Task: estimate the r²SCAN+rVV10 with HSE06 band edges result for Ta on Cu's site in Rb2CuTaSe4 (Fddd) (in the growth that favours it most) (remark: further charges may be stable).
Answer: midgap formation energy 1.90 eV